We ran DFT-r2SCAN on B2 CoAl and found that its energy required to separate the solid into free neutral atoms is 4.69 eV per atom.